Simulation summary

crystal; theory; σ/τ at zero doping and T = 600 K [×10¹⁸ per Ω m s]; σ/τ at zero doping and T = 900 K [×10¹⁸ per Ω m s]
B20 osmium monosilicide; HSE06 + spin-orbit coupling; 0.0093; 0.19